Crystal  Symmetry  Functional  Remark  Result
C₂Sn₂TiZr₃  P3m1, trigonal  HSE  -  conventional cell volume 136.4 Å³; number of formula units Z 1; volume per atom 17.05 Å³
Al₂O₆TiY  I4̄2m, tetragonal  MACE-MPA-0 (machine-learned potential)  -  conventional cell volume (Z = 2) 196.2 Å³
MnNi2B2O6  Pnnm  PBE+U  -  conventional cell volume (Z = 2) 214.5 Å³
O₄TaV  I4₁md, tetragonal  HSE  -  conventional cell volume (Z = 4) 265.0 Å³
Ni3Al4  C2/m  MEAM (force field)  doubtful: it relaxed to a cell whose proportions differ from the given one's by over 8%  conventional cell volume 177.7 Å³; number of formula units Z 2
Ag₃Ca₂Sc  P4/mmm, tetragonal  GGA-PBEsol  -  conventional cell volume (Z = 1) 134.1 Å³; volume per atom 22.35 Å³
CGe₃Si₃Ta  Pmm2, orthorhombic  PET-MAD-S 1.6 (machine-learned potential)  -  conventional cell volume 152.0 Å³; number of atoms in the cell 8
Ho₅Pt₃  P6₃/mcm, hexagonal  r²SCAN  -  conventional cell volume (16 atoms) 369.1 Å³
BGa₈Ir₄  I4₁/acd, tetragonal  r²SCAN  -  conventional cell volume (Z = 8) 1535 Å³
MoSi₂  P6/mmm, hexagonal  GGA-PBEsol  -  conventional cell volume 40.93 Å³; number of atoms in the cell 3
AlAsO₄  R3̄, rhombohedral  r2SCAN+rVV10  -  conventional cell volume (hexagonal axes) 400.0 Å³; number of formula units Z 6; volume per atom 11.11 Å³
InPSZn  I2₁2₁2₁, orthorhombic  r²SCAN  -  conventional cell volume 363.5 Å³; number of formula units Z 4; volume per atom 22.72 Å³
GeHoRu  Pnma, orthorhombic  GGA-PBE  -  conventional cell volume (12 atoms) 224.2 Å³; volume per atom 18.68 Å³
NbPdS₄Se₂Ta  Cm, monoclinic  rev-vdW-DF2  -  conventional cell volume (18 atoms) 363.9 Å³
orthorhombic GeSe  -  rev-vdW-DF2  -  conventional cell volume (8 atoms) 187.8 Å³
Mg2PbSnSe4  Pmm2  GGA-PBEsol  -  conventional cell volume 193.1 Å³; number of formula units Z 1; volume per atom 24.14 Å³